DFT results

compound	space group	theory	result
La4AsPS2	P2/m	r²SCAN+rVV10	intraband plasma frequency 4.13 eV; √⟨v_F²⟩ 7.01 ×10⁵ m/s; λ × ρ0 20.8 ×10⁻¹⁶ Ω m²; ωp,min 3.96 eV; maximum plasma frequency 4.32 eV; ρ0λ along the best axis 19.3 ×10⁻¹⁶ Ω m²
LaCoSi3	Cmmm	DFT (r2SCAN)	intraband plasma frequency 2.76 eV; √⟨v_F²⟩ 3.43 ×10⁵ m/s; λ × ρ0 24.0 ×10⁻¹⁶ Ω m²; ωp,min 2.06 eV; maximum plasma frequency 3.20 eV; ρ0λ along the best axis 19.2 ×10⁻¹⁶ Ω m²
monoclinic MnAuTe₄	C2/m, No. 12	r²SCAN+rVV10	intraband plasma frequency 4.41 eV; √⟨v_F²⟩ 7.17 ×10⁵ m/s; λ × ρ0 19.5 ×10⁻¹⁶ Ω m²; ωp,min 2.94 eV; maximum plasma frequency 5.20 eV; ρ0λ along the best axis 14.6 ×10⁻¹⁶ Ω m²
tetragonal Hf₂TaNb₅	I4/mmm, No. 139	DFT (r2SCAN)	intraband plasma frequency 6.25 eV; √⟨v_F²⟩ 4.47 ×10⁵ m/s; λ × ρ0 5.93 ×10⁻¹⁶ Ω m²; ωp,min 4.92 eV; maximum plasma frequency 6.82 eV; ρ0λ along the best axis 4.90 ×10⁻¹⁶ Ω m²
rhombohedral Zr₆MoIn	R3̄, No. 148	DFT (r2SCAN)	intraband plasma frequency 2.54 eV; √⟨v_F²⟩ 2.39 ×10⁵ m/s; λ × ρ0 19.6 ×10⁻¹⁶ Ω m²; ωp,min 2.30 eV; maximum plasma frequency 2.66 eV; ρ0λ along the best axis 18.7 ×10⁻¹⁶ Ω m²
monoclinic La₃Cu₃Si	C2/m, No. 12	DFT (r2SCAN)	intraband plasma frequency 2.06 eV; √⟨v_F²⟩ 2.44 ×10⁵ m/s; λ × ρ0 30.9 ×10⁻¹⁶ Ω m²; ωp,min 1.79 eV; maximum plasma frequency 2.50 eV; ρ0λ along the best axis 21.8 ×10⁻¹⁶ Ω m²
tetragonal FeRh₉Ir₂	P4/mmm, No. 123	DFT (r2SCAN)	intraband plasma frequency 4.67 eV; √⟨v_F²⟩ 3.31 ×10⁵ m/s; λ × ρ0 8.29 ×10⁻¹⁶ Ω m²; ωp,min 3.83 eV; maximum plasma frequency 5.04 eV; ρ0λ along the best axis 7.31 ×10⁻¹⁶ Ω m²
orthorhombic LaCu₂Au	Cmcm, No. 63	DFT (r2SCAN)	intraband plasma frequency 4.14 eV; √⟨v_F²⟩ 5.12 ×10⁵ m/s; λ × ρ0 15.8 ×10⁻¹⁶ Ω m²; ωp,min 3.28 eV; maximum plasma frequency 4.51 eV; ρ0λ along the best axis 13.7 ×10⁻¹⁶ Ω m²
cubic NaSrPd₄	F4̄3m, No. 216	DFT (r2SCAN)	intraband plasma frequency 3.81 eV; √⟨v_F²⟩ 5.03 ×10⁵ m/s; λ × ρ0 17.8 ×10⁻¹⁶ Ω m²
tetragonal TiPt₅Zn₂	I4/mmm, No. 139	DFT (r2SCAN)	intraband plasma frequency 3.74 eV; √⟨v_F²⟩ 3.91 ×10⁵ m/s; λ × ρ0 15.0 ×10⁻¹⁶ Ω m²; ωp,min 3.60 eV; maximum plasma frequency 4.02 eV; ρ0λ along the best axis 14.8 ×10⁻¹⁶ Ω m²
Y2Mg3Al2	Cmmm	DFT (r2SCAN)	intraband plasma frequency 3.42 eV; √⟨v_F²⟩ 4.61 ×10⁵ m/s; λ × ρ0 21.6 ×10⁻¹⁶ Ω m²; ωp,min 2.55 eV; maximum plasma frequency 4.15 eV; ρ0λ along the best axis 14.9 ×10⁻¹⁶ Ω m²
La6As2PS3	C2/m	r²SCAN+rVV10	intraband plasma frequency 3.91 eV; √⟨v_F²⟩ 6.64 ×10⁵ m/s; λ × ρ0 22.2 ×10⁻¹⁶ Ω m²; ωp,min 3.77 eV; maximum plasma frequency 4.18 eV; ρ0λ along the best axis 19.8 ×10⁻¹⁶ Ω m²
Ca2MgCu3Sn4	P-4m2	DFT (r2SCAN)	intraband plasma frequency 4.46 eV; √⟨v_F²⟩ 6.44 ×10⁵ m/s; λ × ρ0 17.2 ×10⁻¹⁶ Ω m²; ωp,min 3.11 eV; maximum plasma frequency 5.01 eV; ρ0λ along the best axis 14.4 ×10⁻¹⁶ Ω m²
monoclinic Hg₂V₃Br₈	C2/m, No. 12	r²SCAN+U+rVV10	intraband plasma frequency 0.38 eV; √⟨v_F²⟩ 0.81 ×10⁵ m/s; λ × ρ0 315 ×10⁻¹⁶ Ω m²; ωp,min 0.21 eV; maximum plasma frequency 0.49 eV; ρ0λ along the best axis 233 ×10⁻¹⁶ Ω m²
orthorhombic HfNb₄In	Cmmm, No. 65	DFT (r2SCAN)	intraband plasma frequency 3.75 eV; √⟨v_F²⟩ 3.90 ×10⁵ m/s; λ × ρ0 14.6 ×10⁻¹⁶ Ω m²; ωp,min 3.47 eV; maximum plasma frequency 4.00 eV; ρ0λ along the best axis 12.4 ×10⁻¹⁶ Ω m²
cubic CuNiTe	F4̄3m, No. 216	DFT (r2SCAN)	intraband plasma frequency 5.68 eV; √⟨v_F²⟩ 6.34 ×10⁵ m/s; λ × ρ0 9.81 ×10⁻¹⁶ Ω m²
orthorhombic Th₂AmAs₃	Immm, No. 71	r²SCAN+rVV10	intraband plasma frequency 2.77 eV; √⟨v_F²⟩ 4.40 ×10⁵ m/s; λ × ρ0 29.9 ×10⁻¹⁶ Ω m²; ωp,min 2.09 eV; maximum plasma frequency 3.32 eV; ρ0λ along the best axis 22.9 ×10⁻¹⁶ Ω m²
Zr2RhIr	Cmcm	DFT (r2SCAN)	intraband plasma frequency 4.05 eV; √⟨v_F²⟩ 5.50 ×10⁵ m/s; λ × ρ0 17.3 ×10⁻¹⁶ Ω m²; ωp,min 2.43 eV; maximum plasma frequency 5.36 eV; ρ0λ along the best axis 10.1 ×10⁻¹⁶ Ω m²
orthorhombic HfNi₅Pt₆	Cmmm, No. 65	DFT (r2SCAN)	intraband plasma frequency 4.52 eV; √⟨v_F²⟩ 3.58 ×10⁵ m/s; λ × ρ0 10.8 ×10⁻¹⁶ Ω m²; ωp,min 4.17 eV; maximum plasma frequency 4.74 eV; ρ0λ along the best axis 10.2 ×10⁻¹⁶ Ω m²
TaMn2	P63/mmc	DFT (r2SCAN)	intraband plasma frequency 2.07 eV; √⟨v_F²⟩ 1.71 ×10⁵ m/s; λ × ρ0 21.7 ×10⁻¹⁶ Ω m²; ωp,min 1.83 eV; maximum plasma frequency 2.47 eV; ρ0λ along the best axis 15.5 ×10⁻¹⁶ Ω m²
Y8GeSe4S3	R-3m	DFT (r2SCAN)	intraband plasma frequency 3.76 eV; √⟨v_F²⟩ 5.77 ×10⁵ m/s; λ × ρ0 21.5 ×10⁻¹⁶ Ω m²; ωp,min 3.05 eV; maximum plasma frequency 4.07 eV; ρ0λ along the best axis 18.5 ×10⁻¹⁶ Ω m²
Ba2Sr3Ca7	P2/m	DFT (r2SCAN)	intraband plasma frequency 1.49 eV; √⟨v_F²⟩ 2.28 ×10⁵ m/s; λ × ρ0 57.3 ×10⁻¹⁶ Ω m²; ωp,min 1.15 eV; maximum plasma frequency 1.66 eV; ρ0λ along the best axis 45.8 ×10⁻¹⁶ Ω m²
hexagonal HfFeP	P6̄2m, No. 189	DFT (r2SCAN)	intraband plasma frequency 2.09 eV; √⟨v_F²⟩ 2.95 ×10⁵ m/s; λ × ρ0 35.3 ×10⁻¹⁶ Ω m²; ωp,min 1.34 eV; maximum plasma frequency 3.08 eV; ρ0λ along the best axis 17.1 ×10⁻¹⁶ Ω m²
rhombohedral CaPt₃	R3̄m, No. 166	DFT (r2SCAN)	intraband plasma frequency 3.62 eV; √⟨v_F²⟩ 4.23 ×10⁵ m/s; λ × ρ0 17.7 ×10⁻¹⁶ Ω m²; ωp,min 2.35 eV; maximum plasma frequency 4.11 eV; ρ0λ along the best axis 14.1 ×10⁻¹⁶ Ω m²
orthorhombic Y₄PdGa₃	Pmm2, No. 25	DFT (r2SCAN)	intraband plasma frequency 2.51 eV; √⟨v_F²⟩ 2.77 ×10⁵ m/s; λ × ρ0 23.7 ×10⁻¹⁶ Ω m²; ωp,min 1.46 eV; maximum plasma frequency 3.20 eV; ρ0λ along the best axis 15.2 ×10⁻¹⁶ Ω m²
monoclinic NiPt₃Zn	C2/m, No. 12	DFT (r2SCAN)	intraband plasma frequency 3.93 eV; √⟨v_F²⟩ 3.44 ×10⁵ m/s; λ × ρ0 13.8 ×10⁻¹⁶ Ω m²; ωp,min 3.50 eV; maximum plasma frequency 4.31 eV; ρ0λ along the best axis 12.0 ×10⁻¹⁶ Ω m²
MoCrMn4	F-43m	DFT (r2SCAN)	intraband plasma frequency 1.71 eV; √⟨v_F²⟩ 1.53 ×10⁵ m/s; λ × ρ0 27.4 ×10⁻¹⁶ Ω m²
triclinic Yb₂CdO₂(SO₄)	P1̄, No. 2	DFT (r2SCAN)	intraband plasma frequency 0.25 eV; √⟨v_F²⟩ 0.19 ×10⁵ m/s; λ × ρ0 168 ×10⁻¹⁶ Ω m²; ωp,min 0.16 eV; maximum plasma frequency 0.37 eV; ρ0λ along the best axis 89.8 ×10⁻¹⁶ Ω m²
orthorhombic GdY₂Mg₃HgAl₂	Amm2, No. 38	DFT (r2SCAN)	intraband plasma frequency 2.02 eV; √⟨v_F²⟩ 2.81 ×10⁵ m/s; λ × ρ0 39.0 ×10⁻¹⁶ Ω m²; ωp,min 1.27 eV; maximum plasma frequency 2.93 eV; ρ0λ along the best axis 19.7 ×10⁻¹⁶ Ω m²
Au6InGe2	C2/m	DFT (r2SCAN)	intraband plasma frequency 5.30 eV; √⟨v_F²⟩ 8.34 ×10⁵ m/s; λ × ρ0 15.7 ×10⁻¹⁶ Ω m²; ωp,min 4.05 eV; maximum plasma frequency 6.23 eV; ρ0λ along the best axis 12.3 ×10⁻¹⁶ Ω m²
tetragonal Pt₁₂In₃Al	P4/mmm, No. 123	DFT (r2SCAN)	intraband plasma frequency 4.24 eV; √⟨v_F²⟩ 3.78 ×10⁵ m/s; λ × ρ0 11.5 ×10⁻¹⁶ Ω m²; ωp,min 3.69 eV; maximum plasma frequency 4.48 eV; ρ0λ along the best axis 10.3 ×10⁻¹⁶ Ω m²
rhombohedral La₃Zn₂Al₇	R3̄m, No. 166	DFT (r2SCAN)	intraband plasma frequency 3.00 eV; √⟨v_F²⟩ 5.13 ×10⁵ m/s; λ × ρ0 29.6 ×10⁻¹⁶ Ω m²; ωp,min 2.91 eV; maximum plasma frequency 3.05 eV; ρ0λ along the best axis 28.3 ×10⁻¹⁶ Ω m²